DFT results

At the hybrid DFT (HSE06) level, the La-Ag-Pt-Al compound La2AgPt5Al4 [Cmmm, No. 65] shows a volume of the conventional unit cell of 442.2 Å³, a number of atoms in the cell of 24 and a volume per atom of 18.42 Å³.
At the DFT-PBEsol level, Al2PAs [P3m1, No. 156] shows a volume of the conventional unit cell of 86.43 Å³ and a number of atoms in the cell of 4.
At the r2SCAN+rVV10 level, C34H20CaO8 [P-1] shows a volume of the conventional unit cell (63 atoms) of 809.5 Å³.
At the PBE+D3(BJ) level, TaSSe [P-6m2] shows a volume of the conventional unit cell (Z = 2) of 120.8 Å³.
At the r2SCAN+D3(BJ) level, C4H12Cl6O4Ta2 [P-1, No. 2] shows a volume of the conventional unit cell of 373.0 Å³ and a number of atoms in the cell of 28.
At the MACE-MPA-0 (machine-learned potential) level, TaMnCoAl [F-43m] shows a volume of the conventional unit cell of 209.6 Å³ and a number of atoms in the cell of 16.
At the PET-OMat-S (machine-learned potential) level, Zn3HfSe2Br6 [P2_1/c, No. 14] shows a volume of the conventional unit cell of 705.4 Å³, a number of atoms in the cell of 24 and a volume per atom of 29.39 Å³.
At the DFT-PBEsol level, cobalt(II) selenide [R3m, No. 160] shows a volume of the conventional unit cell (hexagonal axes, 18 atoms) of 264.8 Å³ and a volume per atom of 14.71 Å³.
According to SOGGA, the Au-Cu compound Au6Cu [P4/mmm, No. 123] has a volume of the conventional unit cell of 121.2 Å³ and a number of atoms in the cell of 7.
According to DFT (r2SCAN), Na2H2Se [C2/c] has a volume of the conventional unit cell of 327.6 Å³ and a number of formula units Z of 4.
According to SevenNet-0 (machine-learned potential), the titanium tin phosphide Ti5SnP6 [C2/m, No. 12] has a volume of the conventional unit cell of 392.6 Å³, a number of atoms in the cell of 24 and a volume per atom of 16.36 Å³.
At the RPBE level, W [Im-3m] shows a volume of the conventional unit cell of 32.66 Å³ and a number of atoms in the cell of 2.
At the DFT-PBEsol level, the Ti-Mo compound TiMo3 [Immm, No. 71] shows a volume of the conventional unit cell (8 atoms) of 121.7 Å³.
At the DFT (r2SCAN) level, the protactinium platinum germanide PaPtGe [P6_3mc, No. 186] shows a volume of the conventional unit cell of 123.2 Å³, a number of atoms in the cell of 6 and a volume per atom of 20.54 Å³.
At the AM05 level, the Co-Al compound Co7Al [Fm-3m, No. 225] shows a volume of the conventional unit cell of 335.6 Å³ and a number of atoms in the cell of 32.
At the mBEEF level, wurtzite cadmium sulfide shows a volume of the conventional unit cell (4 atoms) of 103.3 Å³ and a volume per atom of 25.83 Å³.
According to DFT-PBEsol, Nb2VWAl2 [C2/m] has a volume of the conventional unit cell of 188.9 Å³ and a number of atoms in the cell of 12.
According to hybrid DFT (HSE06), CsRb2RhO4 [I-4m2] has a volume of the conventional unit cell of 338.5 Å³, a number of atoms in the cell of 16 and a volume per atom of 21.16 Å³.
At the PET-MAD-S 1.6 (machine-learned potential) level, CSi2Ge2 [Cm, No. 8] shows a volume of the conventional unit cell of 333.8 Å³, a number of formula units Z of 4 and a volume per atom of 16.69 Å³.
At the PBE+D3 level, the potassium copper selenide K5CuSe3 [P-62m, No. 189] shows a volume of the conventional unit cell of 313.7 Å³ and a number of atoms in the cell of 9.
According to r2SCAN+D4, the bismuth scandium aluminum telluride BiScAlTe3 [R-3m, No. 166] has a volume of the conventional unit cell (hexagonal axes, 36 atoms) of 1197 Å³ and a volume per atom of 33.26 Å³.
According to SevenNet-0 (machine-learned potential), the tungsten aluminum carbide W5Al2C3 [R-3m, No. 166] has a volume of the conventional unit cell (hexagonal axes, Z = 3) of 385.2 Å³.
At the r2SCAN+rVV10 level, Hf3AuN [Pm-3m] shows a volume of the conventional unit cell (5 atoms) of 83.50 Å³.
At the DFT-PBEsol level, the K-Li-Bi compound KLi2Bi [Pmmn, No. 59] shows a volume of the conventional unit cell (Z = 2) of 225.9 Å³.
At the DFT (r2SCAN) level, ZnGaNO [Pmc2_1, No. 26] shows a volume of the conventional unit cell (Z = 2) of 93.72 Å³.
At the DFT-PBEsol level, the Rh-Au-Mg compound Rh4AuMg3 [Cmmm, No. 65] shows a volume of the conventional unit cell (16 atoms) of 236.6 Å³.
At the DFT (LDA) level, the iron titanium silicide Fe4TiSi3 [P4/mmm, No. 123] shows a volume of the conventional unit cell of 83.54 Å³ and a number of formula units Z of 1.
At the MACE-MPA-0 (machine-learned potential) level, distrontium cuprate [Immm, No. 71] shows a volume of the conventional unit cell of 179.3 Å³ and a number of atoms in the cell of 12.
According to DFT (r2SCAN), Zr3SiO8 [I-42m] has a volume of the conventional unit cell (Z = 2) of 257.8 Å³.
At the DFT-PBEsol level, YOs2GeP [I4mm, No. 107] shows a volume of the conventional unit cell (10 atoms) of 164.7 Å³.
According to DFT-PBEsol, layered α-lithium aluminate has a volume of the conventional unit cell (hexagonal axes, 12 atoms) of 96.59 Å³.
According to DFT (r2SCAN), the gadolinium telluride Gd5Te7 [C2/m, No. 12] has a volume of the conventional unit cell (Z = 2) of 843.6 Å³.